Computed values

We ran r2SCAN on MgP (P42/mnm) and found that its electron–LO-phonon coupling constant αe is 0.446, its binding energy of the electron polaron is 20 meV, its polaronic electron mass is 0.34 m₀, its hole Fröhlich parameter αh is 0.656, its binding energy E_pol of a hole polaron is 30 meV and its polaron-renormalized hole effective mass is 0.61 m₀.
When Te2SO7 (Pmn21) is calculated with r²SCAN+rVV10 and r²SCAN, the electron–LO-phonon coupling constant αe is 3.02, the binding energy of the electron polaron is 162 meV, the polaronic electron mass is 1.6 m₀, the hole Fröhlich parameter αh is 4.85, the binding energy E_pol of a hole polaron is 272 meV and the polaron-renormalized hole effective mass is 9.5 m₀.